Simulation summary

amorphous La60Al21Hf19 oxide / r²SCAN+rVV10 (remark: a learned potential made the glass) / average Z*(Al): 2.71 e / average Z*(Hf): 4.68 e / average Z*(La): 4.08 e / average Z*(O): -2.44 e
glassy Si35.5Mg6.8O17.9N39.9 / r²SCAN+rVV10 (remark: a learned potential made the glass) / average Z*(Mg): 2.11 e / average Z*(N): -2.32 e / average Z*(O): -1.99 e / average Z*(Si): 3.19 e
glassy La28.1Ti9.9O62 / r²SCAN+rVV10 (remark: a learned potential made the glass) / average Z*(La): 4.16 e / average Z*(O): -2.56 e / average Z*(Ti): 4.26 e
glassy silver-antimony-selenium (5 at.% Ag, 45 at.% Sb and 50 at.% Se) / r²SCAN+rVV10 (remark: a learned potential made the glass) / average Z*(Ag): 1.04 e / average Z*(Sb): 2.35 e / average Z*(Se): -2.22 e
glassy Zn12.3Ga11.9In9Zr7.8O59.1 / r²SCAN+rVV10 (remark: a learned potential made the glass) / average Z*(Ga): 2.97 e / average Z*(In): 3.27 e / average Z*(O): -2.20 e / average Z*(Zn): 2.14 e / average Z*(Zr): 4.98 e
glassy Sn21.7Mg8.7Ge5.8O63.8 / r²SCAN+rVV10 (remark: a learned potential made the glass) / average Z*(Ge): 3.51 e / average Z*(Mg): 2.17 e / average Z*(O): -1.98 e / average Z*(Sn): 4.00 e
amorphous Si77Y23 oxynitride with 47% N / r²SCAN+rVV10 (remark: a learned potential made the glass) / average Z*(N): -2.37 e / average Z*(O): -2.02 e / average Z*(Si): 3.22 e / average Z*(Y): 3.66 e
glassy Si0.286B0.414N0.3:H (30 at.% H, mass density 1.978 g cm⁻³) / r²SCAN+rVV10 (remark: a learned potential made the glass) / average Z*(B): 0.88 e / average Z*(H): -0.32 e / average Z*(N): -2.37 e / average Z*(Si): 1.69 e
glassy Si40.8O14.2N45 / r²SCAN+rVV10 (remark: a learned potential made the glass) / average Z*(N): -2.35 e / average Z*(O): -1.98 e / average Z*(Si): 3.28 e
glassy germanium-silicon-selenium (28 at.% Ge, 23 at.% Si and 49 at.% Se) / r²SCAN+rVV10 (remark: a learned potential made the glass) / average Z*(Ge): 1.26 e / average Z*(Se): -1.56 e / average Z*(Si): 1.82 e
glassy Zr18.7Ti14.7O66.7 / r²SCAN+rVV10 (remark: a learned potential made the glass) / average Z*(O): -2.61 e / average Z*(Ti): 5.01 e / average Z*(Zr): 5.36 e
amorphous Ge35Se38Te27 / r²SCAN+rVV10 (remark: a learned potential made the glass) / average Z*(Ge): 2.27 e / average Z*(Se): -1.56 e / average Z*(Te): -0.70 e
glassy HZO (Hf:Zr = 82:18) / r²SCAN+rVV10 (remark: a learned potential made the glass) / average Z*(Hf): 5.03 e / average Z*(O): -2.52 e / average Z*(Zr): 5.11 e
glassy B26.4Si11.3O62.3 / r²SCAN+rVV10 (remark: a learned potential made the glass) / average Z*(B): 2.22 e / average Z*(O): -1.53 e / average Z*(Si): 3.27 e
amorphous Hf56Al24Y20 oxynitride with 17% N / r²SCAN+rVV10 (remark: a learned potential made the glass) / average Z*(Al): 2.92 e / average Z*(Hf): 4.72 e / average Z*(N): -2.93 e / average Z*(O): -2.43 e / average Z*(Y): 3.91 e
glassy Al17Hf12.7Si6.5O63.8 / r²SCAN+rVV10 (remark: a learned potential made the glass) / average Z*(Al): 2.90 e / average Z*(Hf): 4.66 e / average Z*(O): -2.03 e / average Z*(Si): 3.34 e